r2SCAN+D4 gives the (100) surface of H2TeO4 (P21/c) a surface ionization potential (IP) of 8.03 eV.

MACE-MPA-0 (machine-learned potential) predicts that PdCu4 (I4/m) (+2.25% uniaxial strain along [001]) has a softest optical mode frequency at q = 0 (negative if unstable) of 130.3 cm-1.

r²SCAN gives Pr12Re5C15 (#189) a density of states at the Fermi level of 0.21 per eV per atom.

r²SCAN gives aluminum orthoarsenate (#152) a Fröhlich α (electrons) of 1.83, a polaronic binding energy of a conduction electron of 146 meV, a conduction-band polaron mass of 0.71 m_0 and an average energy of the polar longitudinal-optic modes of 78 meV.

r2SCAN+U+rVV10 gives Rb2MnBr5 (I4mm) a magnetization of 0.17 T.

GGA-PBEsol predicts that YAgSn2S4 (#10) has a softest optical mode frequency at q = 0 (negative if unstable) of -28.69 cm-1.

r²SCAN gives La2Sc4Ge3O2 (#139) an average QTAIM charge of La of 1.36 e, an average QTAIM charge of Sc of 1.61 e, an average QTAIM charge of Ge of -2.08 e and an average QTAIM charge of O of -1.47 e.

r²SCAN predicts that Sr2SnO(PO4)2 (C2/c) has a vibrational free energy F_vib at T = 50 K of 82 meV/atom, a vibrational free energy F_vib at T = 100 K of 80 meV/atom, a vibrational free energy F_vib at T = 200 K of 71 meV/atom, a vibrational free energy F_vib at T = 298 K of 55 meV/atom, a vibrational free energy F_vib at T = 600 K of -28 meV/atom and a vibrational free energy F_vib at T = 1000 K of -190 meV/atom.

r2SCAN+rVV10 gives titanic chloride (#14) a C46 of -0.5 GPa.

r²SCAN gives Au5InGa (#123) a Ga 4s orbital occupancy per atom of 1.3, a gallium 4s band centre (filled states only, Fermi level at zero) of -7.30 eV, a Ga 4p orbital occupancy per atom of 2.5 and a gallium 4p band centre (filled states only, Fermi level at zero) of -4.27 eV.

r2SCAN+rVV10 gives Fm-3m YSb(100) on R-3m Sr3P2O8(01-12) (remark: this method failed a lab check: work of separation) an ideal work of separation of 0.73 J/m².

As measured, Gd2O3 (C2/m) has a density of 8.298 g/cm³ (monoclinic). r²SCAN predicts that monoclinic gadolinium(III) oxide (#12) has a distance to the convex hull of 21 meV/atom, an E_coh per atom of 7.01 eV atom⁻¹ and a density of 8.32 g/cm3.

r2SCAN with HSE06 band edges predicts that Mg substituting for Y (Mg_{Y}) in YIn3S6 (#11) (Δμ at the growth limit of lowest defect ΔHf) has a formation energy with the Fermi level at midgap of 1.08 eV.

LDA gives C4H8N3O4As (#1) (using the C4H8N3O4P cell parameters) a reciprocal of the direction-averaged inverse hole effective mass of 4.775 m_0.

r²SCAN gives Sr3Bi2V3O14 (#2) an average Bader volume of Sr of 16.8 Å³, an average Bader volume of Bi of 17.9 Å³, an average Bader volume of V of 7.4 Å³ and an average Bader volume of O of 15.2 Å³.

r²SCAN gives CaOsRuO6 (#149) (using the SrOsRuO6 cell parameters) (remark: doubtful) a softest optical mode frequency at q = 0 (negative if unstable) of 138.7 cm-1.